GdRh2B2C in No. 139
functional: r²SCAN
energy above hull: 0.0 meV/atom
cohesive energy: 6.47 eV/atom
states at Fermi level: 0.33 per eV per atom
unenhanced Sommerfeld coefficient: 4.68 mJ/(mol K²)
density: 8.88 g/cm³

Ti2VAu in Ama2
functional: PBEsol+DMFT
electronic heat capacity coefficient γ: 12.548 mJ/(mol K²)

SrAg2Sn2 in No. 129
functional: r²SCAN
energy above hull: 21 meV/atom
cohesive energy: 3.17 eV/atom
states at Fermi level: 0.39 per eV per atom
unenhanced Sommerfeld coefficient: 4.65 mJ/(mol K²)
density: 7.04 g/cm³
formation energy with spin-orbit coupling: -0.360 eV/atom

Hf2NiRh in No. 11
functional: r²SCAN
energy above hull: 30 meV/atom
cohesive energy: 6.40 eV/atom
states at Fermi level: 0.61 per eV per atom
unenhanced Sommerfeld coefficient: 5.76 mJ/(mol K²)
density: 12.76 g/cm³
formation energy with spin-orbit coupling: -0.700 eV/atom

Ni9CuAl2 in No. 123
functional: r²SCAN
energy above hull: 26 meV/atom
cohesive energy: 4.67 eV/atom
states at Fermi level: 0.67 per eV per atom
unenhanced Sommerfeld coefficient: 19.0 mJ/(mol K²)
density: 8.21 g/cm³

Sr8Rh5 in Pm-3m
functional: r²SCAN
energy above hull: 113 meV/atom
cohesive energy: 3.30 eV/atom
states at Fermi level: 0.84 per eV per atom
unenhanced Sommerfeld coefficient: 25.7 mJ/(mol K²)
density: 5.29 g/cm³

rock-salt TiC in No. 225
functional: r²SCAN
specific heat at 300 K: 0.579 J/(g K)
electrons part of heat capacity: 0.2 J/(mol K)

L21 ErAg2In
functional: r²SCAN
energy above hull: 0.0 meV/atom
states at Fermi level: 0.33 per eV per atom
unenhanced Sommerfeld coefficient: 3.08 mJ/(mol K²)
density: 10.09 g/cm³